| compound | symmetry | functional | magnetic moment [μB/atom] |
|---|---|---|---|
| HfVS4 | P-3m1 | r²SCAN+D3(BJ)-ATM | 0.17 |
| ZnSnAsP | I212121 | r2SCAN meta-GGA | 0.00 |